Simulation summary

Crystal; Space group; Method; Unit cell volume (Z = 4) [Å³]
Ca2BiVO6; Cmc21; r²SCAN+rVV10; 577.2